Task: estimate the DFT (r2SCAN) result for Li2UTa3N6 (space group C2/m, monoclinic).
Answer: unit-cell volume (Z = 2) 263.0 Å³

Q: What does SevenNet-0 (machine-learned potential) give for YScInN3 (space group C2/m, monoclinic)?
A: The cell volume (24 atoms) is 316.2 Å³.

Task: estimate the DFT (r2SCAN) result for ZrPdAuAl (space group P63mc).
Answer: unit cell volume 141.6 Å³ and number of formula units Z 2

Q: What does DFT-PBE give for elpasolite Cs2NaMoCl6?
A: The volume of the unit cell is 1189 Å³ and the number of atoms in the cell is 40.

Task: estimate the PET-MAD-S 1.6+D3(BJ) (machine-learned potential) result for Ga8As7P (space group P3m1, trigonal).
Answer: cell volume V 354.1 Å³ and number of formula units Z 1

Task: estimate the hybrid DFT (HSE06) result for Sc4HfNbCo6 (space group I4/mmm, tetragonal).
Answer: cell volume (Z = 2) 388.0 Å³ and volume per atom 16.17 Å³

Task: estimate the DFT-PBE result for Cd6SeSTe4 (space group P3).
Answer: unit cell volume 405.4 Å³ and number of formula units Z 1

Task: estimate the r2SCAN+rVV10 result for TlNbSe3 (space group Pnma, orthorhombic).
Answer: cell volume 511.4 Å³ and number of formula units Z 4